Simulation summary

Calculations on InGaBr4 (space group P2/c, No. 13) with r²SCAN+rVV10 and r²SCAN yield a strongest IR peak position of 259 1/cm, an intensity of the strongest IR band of 164 km/mol, a total integrated IR intensity of 605 km/mol and a highest polar LO phonon frequency of 290 1/cm. Calculations on BaCaPb (space group Pnma, No. 62) with r²SCAN yield a strongest IR peak position of 65 1/cm, an intensity of the strongest IR band of 114 km/mol, a total integrated IR intensity of 525 km/mol and a highest polar LO phonon frequency of 165 1/cm. Calculations on Ca2Mg2CuP3 (space group P6_3/mmc, No. 194) with r²SCAN yield a strongest IR peak position of 348 1/cm, an intensity of the strongest IR band of 1500 km/mol, a total integrated IR intensity of 3960 km/mol and a highest polar LO phonon frequency of 392 1/cm. With r²SCAN+rVV10 and r²SCAN, we obtain for Y2ZnSe4 (space group Fd-3m) a strongest IR peak position of 155 1/cm, an intensity of the strongest IR band of 909 km/mol, a total integrated IR intensity of 2219 km/mol and a highest polar LO phonon frequency of 252 1/cm. Calculations on C2H5KN3O3PS2 (space group P-1, No. 2) with r²SCAN+rVV10 and r²SCAN yield a strongest IR peak position of 3131 1/cm, an intensity of the strongest IR band of 3050 km/mol, a total integrated IR intensity of 16936 km/mol and a highest polar LO phonon frequency of 3500 1/cm. With r²SCAN, we obtain for BaS2O7 (space group P-1) a strongest IR peak position of 1286 1/cm, an intensity of the strongest IR band of 1067 km/mol, a total integrated IR intensity of 5223 km/mol and a highest polar LO phonon frequency of 1348 1/cm. With r²SCAN+rVV10 and r²SCAN, we obtain for SrLa2Se4 (space group I-42d, No. 122) a strongest IR peak position of 124 1/cm, an intensity of the strongest IR band of 559 km/mol, a total integrated IR intensity of 2036 km/mol and a highest polar LO phonon frequency of 210 1/cm. With r²SCAN+rVV10 and r²SCAN, we obtain for TlSn2Br5 (space group I4/mcm, No. 140) a strongest IR peak position of 14 1/cm, an intensity of the strongest IR band of 850 km/mol, a total integrated IR intensity of 1440 km/mol and a highest polar LO phonon frequency of 184 1/cm. With r²SCAN+rVV10 and HSE06, we obtain for C13H14Cl2CoN2 (space group Imm2) a strongest IR peak position of 1048 1/cm, an intensity of the strongest IR band of 979 km/mol, a total integrated IR intensity of 3594 km/mol and a highest polar LO phonon frequency of 3451 1/cm. With r²SCAN+rVV10 and r²SCAN, we obtain for Sr5SnS6 (space group C2/m, No. 12) a strongest IR peak position of 151 1/cm, an intensity of the strongest IR band of 699 km/mol, a total integrated IR intensity of 5074 km/mol and a highest polar LO phonon frequency of 288 1/cm. With r²SCAN+rVV10 and r²SCAN, we obtain for AgMg2AlTe4 (space group I-42m, No. 121) a strongest IR peak position of 257 1/cm, an intensity of the strongest IR band of 582 km/mol, a total integrated IR intensity of 1892 km/mol and a highest polar LO phonon frequency of 326 1/cm. Calculations on strontium tungstate (space group P4/nbm, No. 125) with r²SCAN yield a strongest IR peak position of 772 1/cm, an intensity of the strongest IR band of 1844 km/mol, a total integrated IR intensity of 3724 km/mol and a highest polar LO phonon frequency of 900 1/cm. Calculations on Rb2U3O8(TeO3)2 (space group P-1, No. 2) with r²SCAN yield a strongest IR peak position of 834 1/cm, an intensity of the strongest IR band of 2457 km/mol, a total integrated IR intensity of 16476 km/mol and a highest polar LO phonon frequency of 909 1/cm.